Simulation summary

- trigonal HfPd5Mg6Br36 (P321): r2SCAN E_form -1.0 eV per atom
- orthorhombic USr2KO5 (Immm): r2SCAN+U E_form -3.1 eV per atom
- monoclinic ordered Zr0.25Ti0.75Si (Cm): PET-MAD-S 1.6 (machine-learned potential) E_form -0.8 eV per atom
- tetragonal Ni2Ag4Ti2B (I4/mmm): PBEsol E_form 0.2 eV per atom
- ScPbIO6 (P312): PBEsol E_form -1.5 eV per atom
- rhombohedral ZnFr4P2 (R-3m): r2SCAN E_form -0.5 eV per atom
- trigonal Ti2N2S (P-3m1): r2SCAN E_form -1.6 eV per atom
- tetragonal HfNiN2 (I41/amd): r2SCAN (remark: not the ground state; doubtful) E_form -0.9 eV per atom
- tetragonal Zr2GeAs3 (P-4m2): rSCAN (remark: doubtful: it includes the strain energy of another functional's geometry) E_form -0.9 eV per atom
- Nb2V2Pt (P2/m), 1 + 1 superlattice: OFR2 (remark: doubtful: it includes the strain energy of another functional's geometry) E_form -0.2 eV per atom
- monoclinic Pd8Sb2Te (C2/m): r2SCAN E_form -0.4 eV per atom
- orthorhombic Cu2TlRbCl4 (I222): r2SCAN+rVV10 E_form -1.2 eV per atom
- Ga3SiCN3 (Pm): r2SCAN+rVV10 E_form -0.6 eV per atom
- tetragonal Sn2TiO6 (P42/mnm): r2SCAN E_form -2.3 eV per atom
- Ge5O(AsO4)6 (R-3): r2SCAN+rVV10 E_form -1.5 eV per atom
- rhombohedral ScLa3K4Te8 (R-3m): r2SCAN+rVV10 E_form -1.7 eV per atom
- orthorhombic AlAgCa (Imma): r2SCAN E_form -0.3 eV per atom
- monoclinic PuInRb2Br6 (P21/c): r2SCAN+U E_form -1.8 eV per atom
- hexagonal NaRb2P (P63/mmc): PBEsol+D3 (remark: doubtful: it includes the strain energy of another functional's geometry) E_form -0.3 eV per atom
- Y4Sb2S3 (P-3m1): r2SCAN+rVV10 (remark: doubtful: it includes the strain energy of another functional's geometry) E_form -1.8 eV per atom
- tetragonal Al2Ir2Co2MnZr (P-4m2): r2SCAN E_form -0.7 eV per atom
- tetragonal NiNb4B (P4/mcc): r2SCAN E_form -0.3 eV per atom
- monoclinic TaNiO4 (P2/c): r2SCAN+U E_form -2.2 eV per atom
- orthorhombic In5Ge (Cmmm): LDA (remark: doubtful: it includes the strain energy of another functional's geometry) E_form 0.1 eV per atom
- rhombohedral Sn3Li4Se8 (R-3m): r2SCAN E_form -0.8 eV per atom
- trigonal U3O8 (P-31m): HSE06 (remark: doubtful: it includes the strain energy of another functional's geometry) E_form -3.1 eV per atom; vs lab value: U3O8 (alpha): formation enthalpy -3574.8 kJ/mol (298 K)
- TaRh (P4/mmm): SG4 E_form -0.5 eV per atom
- monoclinic PdAgCl6 (C2/c): r2SCAN+rVV10 E_form -0.6 eV per atom
- tetragonal WV2HfO10 (P4): mBEEF (remark: doubtful: it includes the strain energy of another functional's geometry) E_form -2.7 eV per atom
- CaZnN (P42/mmc): SevenNet-l3i5 (machine-learned potential) E_form -0.5 eV per atom
- tetragonal PdZrMgSc (P4mm): r2SCAN E_form -0.4 eV per atom
- orthorhombic Ga2BaSi2 (Pnma): r2SCAN E_form -0.4 eV per atom